r²SCAN gives Yb2Pd2In (P4/mbm) a resistivity–mean free path product along the worst axis of 19.7 ×10⁻¹⁶ Ω m².
r2SCAN+U gives NiIrAsO6 (P-31c) a resistivity–mean free path product along the worst axis of 351 ×10⁻¹⁶ Ω m² and a current spin polarization of 100 %.
r²SCAN predicts that Ag3RuO3F3 (R3) has a resistivity–mean free path product along the worst axis of 107 ×10⁻¹⁶ Ω m² and a current spin polarization of 100 %.
r²SCAN predicts that Sr2Cu2ZnAl (Ibam) has a resistivity–mean free path product along the worst axis of 34.5 ×10⁻¹⁶ Ω m².
r²SCAN gives Hf3Pt12Au (P4/mmm) a resistivity–mean free path product along the worst axis of 31.6 ×10⁻¹⁶ Ω m².
r²SCAN predicts that Pd3Ag2Se2 (C2/m) has a resistivity–mean free path product along the worst axis of 35.2 ×10⁻¹⁶ Ω m².
r²SCAN predicts that VRhPt6 (P4/mmm) has a resistivity–mean free path product along the worst axis of 12.5 ×10⁻¹⁶ Ω m².
r²SCAN predicts that Mn2TaGa (P4/mmm) has a resistivity–mean free path product along the worst axis of 63.6 ×10⁻¹⁶ Ω m².